Calculated properties

ordered Cs0.5Li0.5Br (P4/nmm) by r²SCAN → conventional cell volume 267.5 Å³, number of atoms in the cell 8
Ag2GeTe3 (Cmc2_1) by r²SCAN → conventional cell volume 751.9 Å³, number of formula units Z 4